Calculated properties

With r2SCAN meta-GGA, we obtain for ZrNb$_{2}$Co$_{9}$ (R-3m, no. 166) a volume per atom of 12.8 Å^3/atom.
Calculations on Sr2SiO4 (I4/mmm) with WC yield a lowest ω$_{opt}$(Γ) (< 0 if imaginary) of 145.4 1/cm.
Calculations on Ag3SO4F (P-43m) (-3.6% biaxial strain in the (001) plane) with DFT (PBEsol) yield a directionally averaged hole effective mass (harmonic mean) of 1.388 m_e, a total energy per atom referenced to zero strain of 4.409 meV atom⁻¹ and a mean in-plane normal stress in the tension-positive convention of -1.643 GPa.
Calculations on Sr$_{2}$Cu$_{4}$AgGe$_{3}$ (P-4m2, no. 115) with r2SCAN meta-GGA yield a ρλ along the worst axis of 51.7 ×10⁻¹⁶ Ω m².
Calculations on Pd$_{2}$Se (C2/c, no. 15) with r2SCAN meta-GGA yield a CIE 1976 lightness of 83, a CIE a* of 0.00, a b* of 3 and a CIELAB chroma C* of 3.
Calculations on Rb$_{2}$Li$_{2}$PdO$_{4}$ (C2/m, no. 12) with r2SCAN shifted to the HSE06 gap yield a refractive index n (λ → ∞) of 2.17, an optical dielectric constant of 4.70, a real refractive index (589 nm) of 2.31, a double refraction at long wavelengths of 0.267, a Δn at 589 nm of 0.338 and a lowest photon energy with direct absorption coefficient α$_{dir}$ ≥ 1 μm⁻¹ of 2.73 eV.
Calculations on Ca(XeF$_{2}$)$_{4}$(AsF$_{6}$)$_{2}$ (P2$_{1}$, no. 4) with HSE06 hybrid DFT yield a computed E$_{g}$ of 4.77 eV.
With DFT (PBEsol), we obtain for BaBSe$_{3}$ (P1, no. 1) (on the lattice of BaBS3) a lowest ω$_{opt}$(Γ) (< 0 if imaginary) of 54.50 1/cm.
With DFT-LDA, we obtain for a (0001) thin film of TaNi$_{3}$ (about 13 Å thick, with Cu for the outermost Ni) an electron work function of 4.89 eV.
With r2SCAN+U+rVV10, we obtain for HfVBr$_{6}$ (P-31m, no. 162) a d$_{NN}$(Hf–Br) of 2.61 Å and a d$_{NN}$(V–Br) of 2.63 Å.
Calculations on Sc$_{3}$InO (Pm-3m, no. 221) (+1.5% uniaxial strain along [111], other dimensions held) with r2SCAN meta-GGA yield a mean nearest-neighbor separation of 2.415 Å, a d$_{min}$(O–first shell) of 2.233 Å and a maximum first-shell O–neighbour separation r$_{max}$ of 2.233 Å.
With r2SCAN meta-GGA, we obtain for Ba$_{3}$Sr$_{6}$In (P2$_{1}$/m, no. 11) an electron count per formula unit in the interstitial region of 0.07.
Calculations on La$_{4}$Mg$_{3}$Ga (R-3m, no. 166) (-1.5% uniaxial strain along [1-100]) with DFT (PBEsol) yield a lowest ω$_{opt}$(Γ) (< 0 if imaginary) of 65.50 1/cm.
Calculations on huntite-type HoFe3B4O12 (R32, No. 155) with r2SCAN+U (remark: 4f moments left out) yield a largest local moment of 4.04 μB, a volume magnetization μ$_{0M}$ of 0.00 T and a lowest energy among non-FM spin configurations, referenced to FM of -25 meV per magnetic atom.
With r2SCAN meta-GGA, we obtain for HoTl3 (Pm-3m) a per-atom electron population of the occupied Ho(5d) states of 2.1, an occupied Ho 5d band centre relative to E$_{F}$ of -2.19 eV, a per-atom electron population of the occupied Tl(6s) states of 1.3, an occupied Tl 6s band centre relative to E$_{F}$ of -6.31 eV, a per-atom electron population of the occupied Tl(6p) states of 1.8 and an occupied Tl 6p band centre relative to E$_{F}$ of -2.96 eV.
Calculations on In$_{3}$PAs$_{2}$ (P3m1, no. 156) with r2SCAN meta-GGA (remark: without LO-TO splitting) yield a top zone-centre optical mode of 310 1/cm.
Calculations on Ca$_{2}$YSnN (P4/mmm, no. 123) with r2SCAN meta-GGA yield a computed energy gap including spin-orbit interaction of 0.00 eV.
With r2SCAN meta-GGA, we obtain for zinc-blende cadmium(II) sulfide (+2% biaxial strain in the (111) plane) a lowest ω$_{opt}$(Γ) (< 0 if imaginary) of 219.2 1/cm, a mean phonon thermal conductivity κ$_{ph}$ at a temperature of 300 K of 16.72 W/(m·K), a basal-plane (⊥ c) lattice thermal conductivity at T = 300 K of 17.08 W/(m·K), a phonon thermal conductivity along the c-axis at 300 K of 15.99 W/(m·K) and an average lattice thermal conductivity of the isotopically pure crystal at 300 K of 17.57 W/(m·K). Experimentally, unstrained CdS (P63mc) has a thermal conductivity of 15.9 W/(m K) (287 K) and a thermal conductivity of 20 W/(m K) (along c, 300 K). Experimentally, unstrained CdS (greenockite, P63mc) has a thermal conductivity of 14 W/(m K) (in the basal plane).
Calculations on BaPbCu$_{2}$F$_{8}$ (I422, no. 97) with r2SCAN+U yield a hull distance of 21 meV atom⁻¹, a calculated density of 5.57 g/cm3 and a formation energy per atom including spin-orbit coupling of -2.602 eV per atom.
With r2SCAN+rVV10 shifted to the HSE06 gap, we obtain for Cs$_{7}$SbH$_{2}$Br$_{2}$ (Imm2, no. 44) a refractive index n along [100] at λ = 589 nm of 2.67, a refractive index for 589 nm light polarised parallel to the b-axis of 4.17 and a refractive index along the c axis at 589 nm of 2.57.
Calculations on Rb$_{3}$YF$_{7}$ (Cm, no. 8) with r2SCAN meta-GGA yield a net magnetic moment μ of 0.09 μ_B/atom.
With r2SCAN meta-GGA, we obtain for CaY$_{5}$Zn$_{6}$ (Cmmm, no. 65) a Ca-3d N(E$_{F}$) per eV per Ca atom of 0.46, an Y-4d N(E$_{F}$) per eV per Y atom of 1.12 and a Zn-3d N(E$_{F}$) per eV per Zn atom of 0.014.
With r2SCAN+rVV10, we obtain for K$_{3}$SeI (Pnma, no. 62) a formation energy from the elements of -1.38 eV per atom.
Calculations on TiTa2Nb3 (P4/mmm) (on the lattice of TiTa2Mo3) with LDA (VWN) yield a DOS near E$_{F}$ (about ±0.2 eV) of 1.524 states/eV per atom.